Calculated properties

Task: estimate the r2SCAN meta-GGA result for Nowotny–Juza LiCdP.
Answer: decomposition energy (negative if stable) -83 meV per atom

Task: estimate the DFT (PBE) result for cubic KBaHgBi (space group F-43m, cubic).
Answer: decomposition energy (negative if stable) -30 meV per atom

Q: What does DFT (PBE) give for tetragonal Ba₂BiO (space group I4/mcm, tetragonal)?
A: The decomposition energy (negative if stable) is -69 meV per atom.

Task: estimate the r2SCAN meta-GGA result for Li2SeO4·H2O (space group P1).
Answer: decomposition energy (negative if stable) 15 meV per atom

Task: estimate the r2SCAN meta-GGA result for monoclinic Pb₂HgWO₆ (space group C2, monoclinic).
Answer: decomposition energy (negative if stable) 28 meV per atom

Task: estimate the HSE06+D3 result for orthorhombic K₂O (space group Pnma, orthorhombic).
Answer: decomposition energy (negative if stable) 7 meV per atom

Task: estimate the r2SCAN meta-GGA result for rhombohedral BaAc₂Si₂O₈ (space group R-3m, rhombohedral).
Answer: decomposition energy (negative if stable) 16 meV per atom

Task: estimate the HSE06+D3 result for half-Heusler ScPtSb (space group F-43m).
Answer: decomposition energy (negative if stable) -273 meV per atom